DFT results

Q: What does the study of a defect in HSE06 (with r2SCAN+rVV10's lattice and size correction) give for S vacancy in AlSiS (R-3m)?
A: The HSE06 defect acceptor level above the VBM is 0.90 eV and the deepest defect transition level measured from the nearer of the VBM and CBM (HSE06) is 0.67 eV.

Task: estimate the the study of a defect in HSE06 (with r2SCAN+rVV10's lattice and size correction) result for Ge on Al's site in Mg2Al2Se3S2 (P-3m1).
Answer: HSE06 defect acceptor level above the VBM 0.96 eV, deepest defect transition level measured from the nearer of the VBM and CBM (HSE06) 0.96 eV and HSE06 germanium donor ionization energy 1.59 eV